DFT results

[r2SCAN] SnRhRuMg (F-43m): Sn 5p orbital occupancy per atom = 2.8, occupied Sn 5p band center relative to the Fermi level = -3.84 eV
[r2SCAN shifted to the HSE06 gap] InO (I4/mmm): calculated absorption edge offset above Eg = 0.02 eV, E_onset (direct absorption, α = 10/μm) = 3.61 eV, ideal solar cell efficiency η (thickness L = 0.5 μm, direct absorption) = 28.9 %
[r2SCAN+rVV10] Se2F (P1): ⟨q_Bader⟩(Se) = 0.34 e, ⟨q_Bader⟩(F) = -0.69 e
[r2SCAN+rVV10 shifted to the HSE06 gap] PaK2S3 (C2/m): calculated absorption edge offset above Eg = 0.02 eV, E_onset (direct absorption, α = 10/μm) = 4.86 eV, α_dir(589 nm) = 0.00 per μm, ideal solar cell efficiency η (thickness L = 0.5 μm, direct absorption) = 10.3 %
[r2SCAN] Zn2Cu3Sr (Cmcm): shear modulus of elasticity = 27.6 GPa, modulus of elasticity = 73.5 GPa, Poisson's ratio (μ) = 0.33, theoretical density = 6.52 g/cc, inverse volume compressibility = 71.3 GPa, universal anisotropy = 0.42
[PET-OMAD-S (machine-learned potential)] TiPt6Pd (P4/mmm), at 10 GPa: lowest optical phonon frequency at Γ (imaginary shown as negative) = 94.91 cm⁻¹
[r2SCAN] FePtP (P4/nmm): electronic DOS at the Fermi energy = 0.41 per eV per atom
[r2SCAN] MgYCsSe3 (Cmcm): ΔHf = -1.85 eV per atom